r2SCAN meta-GGA run on Sr2Ni6B (Fm-3m) finished: energy above hull = 297 meV/atom, cohesive energy = 4.04 eV/atom, states at Fermi level = 0.37 per eV per atom, unenhanced Sommerfeld coefficient = 7.92 mJ/(mol K²), density = 7.15 g/cm³
r2SCAN meta-GGA run on Zr4Ti2In3C3 (C2/c, No. 15) finished: energy above hull = 22 meV/atom, cohesive energy = 5.98 eV/atom, states at Fermi level = 0.27 per eV per atom, unenhanced Sommerfeld coefficient = 7.7 mJ/(mol K²), density = 6.74 g/cm³